Computed values

Ag$_{2}$SiS$_{3}$ (#15) | r2SCAN | highest polar longitudinal frequency 569 cm-1
BaTeO$_{3}$ (#14) | r2SCAN | highest polar longitudinal frequency 789 cm-1
MgCdSn$_{2}$P$_{4}$ (#82) | r²SCAN and r²SCAN+rVV10 | highest polar longitudinal frequency 377 cm-1
Ge4SiS6 (Cc) | r²SCAN and r²SCAN+rVV10 | highest polar longitudinal frequency 557 cm-1